Crystal, Space group, Theory, Result
BaMo3(BO3)4, C2, r2SCAN+U, a-axis electron effective mass 2.5 m_e; effective electron mass in the b direction 3.8 m_e
Ba4GdCo3O12, Cm, r2SCAN+U, effective electron mass in the b direction 7.8 m_e; effective mass of electrons at an angle of 3° to the crystallographic a axis 10 m_e; electron effective mass m_e* at 3° from the (001) normal 21 m_e
C17H12BrFN2O2, P-1, r2SCAN+rVV10, effective mass of electrons at an angle of 19° to the crystallographic a axis 2.2 m_e; electron effective mass at 20° from the normal to the ac plane 3.7 m_e
CsCm2Ti2NbO10, Cm, DFT-r2SCAN, effective electron mass in the b direction 0.43 m_e; a-axis electron effective mass 0.44 m_e
C12H19N3O2, P-1, r2SCAN+rVV10, effective electron mass at 8° to the a* axis 4.2 m_e; conduction-band effective mass at 6° to the b direction 9.0 m_e; electron effective mass m_e* at 6° from the (001) normal 46 m_e
Br4CrTl, C2/c, r2SCAN+U+rVV10, effective electron mass in the b direction 1.4 m_e; electron effective mass perpendicular to the bc plane 1.6 m_e; m_e* along c 3.3 m_e
Y9Al5S21, R3, DFT-r2SCAN, in-plane (ab) electron effective mass 4.0 m_e; m_e* along c 0.93 m_e
hydroxylborite (BH3Mg3O6), -, DFT-r2SCAN, in-plane (ab) electron effective mass 0.90 m_e; m_e* along c 0.72 m_e
AsIn2O5, P-1, DFT-r2SCAN, conduction-band effective mass at 18° from [1−11] 0.35 m_e; effective mass of electrons at an angle of 20° to the crystallographic a axis 0.59 m_e; conduction-band effective mass at 10° from [111] 4.7 m_e
BaMn3Fe3O11, Cmcm, r2SCAN+U, a-axis electron effective mass 3.1 m_e; effective electron mass in the b direction 3.9 m_e; m_e* along c 4.0 m_e
gallium oxybromide, Pca21, r2SCAN+rVV10, m_e* along c 0.35 m_e; a-axis electron effective mass 0.40 m_e; effective electron mass in the b direction 0.40 m_e
Cs2GaS4Sc, Fddd, r2SCAN+rVV10, a-axis electron effective mass 0.39 m_e; effective electron mass in the b direction 0.75 m_e; m_e* along c 1.0 m_e
LiMnIn2Cl5, Cmc21, r2SCAN+U+rVV10, a-axis electron effective mass 0.24 m_e; m_e* along c 0.70 m_e
Cl6K2RbTl3, C2/m, r2SCAN+rVV10, conduction-band effective mass at 21° from [10−1] 0.65 m_e; effective electron mass m*_e (⊥ to that direction) 0.45 m_e
MnVCl4, Imma, r2SCAN+U, effective electron mass in the b direction 0.90 m_e; a-axis electron effective mass 7.3 m_e
Li8O6Th, R-3, DFT-r2SCAN, in-plane (ab) electron effective mass 0.71 m_e; m_e* along c 0.72 m_e
Cu3F12Fr2Zr, R-3m, DFT-r2SCAN, in-plane (ab) electron effective mass 2.4 m_e
CaCl6Zr, C2/m, r2SCAN+rVV10, electron effective mass along [101] 1.1 m_e; effective electron mass in the b direction 2.1 m_e; conduction-band effective mass at 2° from [10−1] 6.9 m_e
BaBiSe3, P212121, r2SCAN+rVV10, a-axis electron effective mass 0.32 m_e; m_e* along c 0.75 m_e; effective electron mass in the b direction 5.8 m_e
Mn2O5P, Pnma, r2SCAN+U, a-axis electron effective mass 3.1 m_e; effective electron mass in the b direction 6.3 m_e
S4Sr2Th, Pbam, r2SCAN+rVV10, m_e* along c 0.63 m_e; a-axis electron effective mass 0.88 m_e; effective electron mass in the b direction 1.3 m_e
Ba3N7P3, P2/c, DFT-r2SCAN, electron effective mass m_e* at 17° from c 1.8 m_e; effective electron mass in the b direction 3.0 m_e; effective electron mass at 17° to the a* axis 3.6 m_e
F6KRb2Tb, P21/c, DFT-r2SCAN, effective electron mass in the b direction 0.55 m_e; effective electron mass m*_e (⊥ to that direction) 0.54 m_e
LaNiO4, P-1, r2SCAN+U, electron effective mass at 28° from the normal to the ac plane 2.1 m_e; electron effective mass m_e* at 8° from the (001) normal 4.9 m_e; effective mass of electrons at an angle of 28° to the crystallographic a axis 14 m_e
InAlS3, Cmc21, r2SCAN+rVV10, a-axis electron effective mass 0.48 m_e; m_e* along c 0.58 m_e; effective electron mass in the b direction 0.93 m_e
CoCuF6Mg, C2/c, r2SCAN+U, conduction-band effective mass at 26° from [101] 4.0 m_e; conduction-band effective mass at 4° from [10−1] 12 m_e; effective electron mass in the b direction 35 m_e
Cs3AlO3, P21/c, DFT-r2SCAN, effective electron mass in the b direction 0.46 m_e; conduction-band effective mass at 6° from [101] 0.50 m_e; electron effective mass along [10−1] 0.57 m_e
LiScUSe4, Imma, r2SCAN+rVV10, m_e* along c 3.8 m_e; effective electron mass in the b direction 5.4 m_e; a-axis electron effective mass 7.2 m_e
Ca4SrTe5, I4/mmm, r2SCAN+rVV10, in-plane (ab) electron effective mass 0.35 m_e; m_e* along c 0.41 m_e
MgZn3S4, I-42m, DFT-r2SCAN, in-plane (ab) electron effective mass 0.23 m_e; m_e* along c 0.23 m_e
In2PaNbO8, Cmmm, DFT-r2SCAN, m_e* along c 1.4 m_e; effective electron mass in the b direction 2.4 m_e; a-axis electron effective mass 2.5 m_e
F6TcZn, P-31c, DFT-r2SCAN, in-plane (ab) electron effective mass 11 m_e; m_e* along c 26 m_e